compound & symmetry & functional & d ln μ/d ln V of the magnetic moment μ & bulk modulus of elasticity [GPa] \\
\hline
Ga$_3$AuTi$_{12}$ & No. 47 & r²SCAN & 6.74 & 122 \\
Zn$_2$PdSc$_8$ & No. 12 & r²SCAN & 2.10 & 69.9 \\
FeMoO4 & P2/c & r²SCAN+U & 0.06 & 147 \\
Ga$_2$ZnRu$_4$Sc & No. 123 & r²SCAN & 2.51 & 192 \\